Calculated properties

compound  space group  case  functional  remark  result
MgSnVO3F3  P21  -  r2SCAN  the magnetic order is undecided  largest local moment 1.48 μB; net magnetization 0.23 T; FM stabilisation energy against the most favourable competing order 0.0 meV per magnetic atom
Zr3S2Se4  -  nanosheet  r2SCAN  -  a 3.772 Å; b-axis lattice constant 19.58 Å; vertical distance between the top and bottom atoms 3.205 Å